Computed values

Compound; Space group; Theory; Result
intermetallic PdZn2; Cmm2; r2SCAN; "n(Pd 4d) per atom summed over filled states 9.6; centroid of the occupied Pd 4d PDOS (E_F = 0) -3.40 eV; n(Zn 3d) per atom summed over filled states 10; centroid of the occupied Zn 3d PDOS (E_F = 0) -7.63 eV"
NiAlIO6; P42nm; r²SCAN shifted to the HSE06 gap; "direct optical absorption onset E_onset at 1 μm⁻¹ 3.58 eV; calculated absorption onset relative to the band gap 0.54 eV; direct optical absorption onset E_onset at 10 μm⁻¹ 3.97 eV; absorption coefficient at 589 nm from direct transitions 0.00 per μm; limiting efficiency of a 0.5-micrometre-thick solar cell based on the direct absorption spectrum 1.1 %"